{"formula": "RbScSe2", "sg": "P63/mmc", "xc": "r2SCAN+rVV10", "ab-plane effective electron mass [m_e]": 0.64, "effective electron mass in the c direction [m_e]": 0.94}